Calculated properties

NiSbO4 [I4_1md] by r²SCAN+U -> bulk over shear modulus 2.07, longitudinal sound speed 6.93 km/s, transverse sound speed 3.76 km/s, mean sound speed 4.19 km/s, Debye temperature 568 K, minimum lattice thermal conductivity 1.7 W/(m K)
Zr2Ti3Ni2 [C2/m] by r²SCAN -> reflectance (450 nm) 53 %, reflectance (550 nm) 51 %, reflectance (633 nm) 55 %, reflectance (650 nm) 56 %
tetra-auricupride (AuCu), substitutional calcium on the copper site, substituted fraction x = 1/16 by GGA-PBEsol -> density of states within about 0.4 eV of the Fermi level 0.308 states/eV per atom
amorphous germanium titanium silicon tantalum oxide (Ti/(Ge+Ti+Si+Ta) = 0.27, Si/(Ge+Ti+Si+Ta) = 0.24, Ta/(Ge+Ti+Si+Ta) = 0.16) by r²SCAN+rVV10 (remark: a learned potential made the glass) -> harmonic heat capacity (100 K) 0.204 J/(g K), harmonic heat capacity (150 K) 0.303 J/(g K), harmonic heat capacity (200 K) 0.382 J/(g K), harmonic heat capacity (250 K) 0.445 J/(g K), harmonic heat capacity (300 K) 0.496 J/(g K), harmonic heat capacity (400 K) 0.566 J/(g K)
AgSc2S4 [Fd-3m] by r²SCAN -> reflectance (450 nm) 21 %, reflectance (550 nm) 15 %, reflectance (633 nm) 11 %, reflectance (650 nm) 11 %
HgInAsSe [R3m], substitutional magnesium on the indium site, growth conditions most conducive to defect formation by r²SCAN+rVV10 with HSE06 band edges -> formation energy with Fermi level at valence band top (charge +1) 2.49 eV, formation energy with Fermi level at valence band top (charge 0) 1.73 eV, formation energy with Fermi level at valence band top (charge -1) 1.76 eV
Li13Ag3 [Amm2] by r²SCAN -> magnetic moment 0.00 μB/atom
Ba3Sr2Ca4 [C2/m] by r²SCAN -> magnetic moment 0.11 μB/atom
Cs2CeCl8 [C2/m] by r²SCAN+rVV10 -> field gradient Vzz (Cs) -3.50 ×10²¹ V/m², field gradient's asymmetry (Cs) 0.83, quadrupole coupling size (Cs) 0.291 MHz, highest NQR line (Cs) 0.058 MHz, field gradient Vzz (Ce) 7.79 ×10²¹ V/m², field gradient's asymmetry (Ce) 0.21
K2CuBr4 [P4/mmm] by r²SCAN+rVV10 -> bulk modulus 14 GPa
Rb3PbMn2Br9 [P-3m1] by r²SCAN+U+rVV10 -> magnetic moment 0.00 μB/atom
TiCo2Pt [P4/mmm], under biaxial strain of -1.5% in the (001) plane by r²SCAN (remark: doubtful) -> lowest optical phonon at the zone centre (negative if imaginary) 149.7 cm⁻¹
Li2TaBiO6 [R3], +3% shear strain between [0001] and [11-20] by SevenNet-0 (machine-learned potential) -> energy relative to the unstrained cell 2.257 meV/atom, shear stress 2.088 GPa
BaGdAuSe3 [Cmcm], neutral missing selenium atom (next to 2 Au, 2 Ba and 2 Gd), pure-element reservoirs, 36-atom supercell by optPBE-vdW (remark: doubtful: it includes the strain energy of another functional's geometry) -> formation energy 1.21 eV
NbMn4P5 [P-6m2], double counting: fixed, bands: r2scan, kelvin: 600 by r²SCAN+DMFT at 600 K with a fixed double counting, paramagnetic -> paramagnet's gap by DMFT 0.0 eV, largest instantaneous local moment along one axis by DMFT 2.76 μB
Cu2MoO4 [Fddd], substitutional tantalum on the molybdenum site by r²SCAN with HSE06 band edges -> transition level below conduction band (0/-1) 2.40 eV